Calculated properties

Formula  Symmetry  Theory  Result
W₃B  No. 63  r2SCAN  unit-cell volume 212.0 Å³; number of atoms in the cell 16; volume per atom 13.25 Å³
ScNi2Al2  P4/nmm  r2SCAN  unit-cell volume (10 atoms) 149.9 Å³